Formula	Symmetry	Functional	Cell volume [Å³]	Number of formula units Z	Volume per atom [Å³]
RbMnZrF7	Cmcm	r2SCAN	604.4	4	15.11